SrW2O6 in Pnma; HSE06 hybrid DFT; unit-cell volume: 474.5 Å³; number of formula units Z: 4
Li1 Sb1 Se4 Zn2 in I-42m; r2SCAN meta-GGA; unit-cell volume: 411.3 Å³; number of formula units Z: 2
Ca1 Cr1 F6 Na1 in P-31c; PBE+U; unit-cell volume: 252.2 Å³; number of formula units Z: 2
lithium tellurite (Li2TeO3) in Cc; SevenNet-0 (machine-learned potential); unit-cell volume: 316.5 Å³; number of formula units Z: 4
Fe1 Ti1 Zn1 in I4mm; r2SCAN meta-GGA; unit-cell volume: 83.58 Å³; number of atoms in the cell: 6; volume per atom: 13.93 Å³
Zr3TiN4 in R-3m; DFT (PBEsol); unit-cell volume (hexagonal axes, 24 atoms): 268.3 Å³; volume per atom: 11.18 Å³
Al2 La1 Pt2 Sc1 in P-3m1; BLYP; unit-cell volume: 128.5 Å³; number of formula units Z: 1; volume per atom: 21.42 Å³
Ag2 Al1 Co2 Sb1 in P3m1; DFT (PBE); unit-cell volume (6 atoms): 99.63 Å³